Q: What does PBEsol+DMFT give for Nb4Fe5Ge (space group No. 123)?
A: The Sommerfeld constant is 102.7 mJ/(mol K²).